{"compound": "Ni12Al2BiSb", "space_group": "Fmm2", "method": "PBEsol", "unit cell volume (64 atoms) [Å³]": 762.6, "volume per atom [Å³]": 11.92}
{"compound": "monoclinic Co2NiCu", "space_group": "P2_1/m", "method": "PET-OMat-S (machine-learned potential)", "unit cell volume (8 atoms) [Å³]": 88.41, "volume per atom [Å³]": 11.05}
{"compound": "cubic K2WO4", "space_group": "Fd-3m", "method": "PBE", "unit cell volume [Å³]": 1024, "number of atoms in the cell": 56}
{"compound": "tetragonal Ti2Ag", "space_group": "I4/mmm", "method": "mBEEF", "unit cell volume (6 atoms) [Å³]": 101.5}
{"compound": "WMoO6", "space_group": "Amm2", "method": "PBE", "unit cell volume [Å³]": 231.8, "number of formula units Z": 2, "volume per atom [Å³]": 14.49}
{"compound": "monoclinic IrCu3Al8", "space_group": "C2", "method": "PBE", "unit cell volume (Z = 2) [Å³]": 364.7, "volume per atom [Å³]": 15.20}
{"compound": "rhombohedral LiIrS2", "space_group": "R-3m", "method": "MACE-MPA-0+D3(BJ) (machine-learned potential)", "unit cell volume (hexagonal axes) [Å³]": 190.5, "number of atoms in the cell": 12}
{"compound": "orthorhombic Ca2YH7", "space_group": "Immm", "method": "PBE", "unit cell volume (20 atoms) [Å³]": 225.6}